Computed values

Crystal; Symmetry; Theory; Hole effective mass (harmonic mean over directions) [m_e]
Ag6AsPS6; R3; rSCAN; 0.567